Computed values

At the r²SCAN+rVV10 level, Au2Sb2Te [Cmc21] shows a nearest-neighbour Au–Sb distance of 2.72 Å and a nearest-neighbour Au–Te distance of 2.76 Å.
At the r²SCAN+rVV10 level, ordered Rb₀.₂₅K₀.₇₅Cl [Pm3̄m, No. 221] shows a volume of 32 A^3/atom.